Calculated properties

VWS2Se2 (space group P3m1) by hybrid DFT (HSE06) -> largest spin moment on one atom 1.047 μB